According to r²SCAN+rVV10 with HSE06 band edges, NaF(100) (Fm-3m) grown on GeSe(100) (Pnma) has a VBO (film relative to the substrate) of -3.62 eV and a CBO (film relative to the substrate) of 3.88 eV.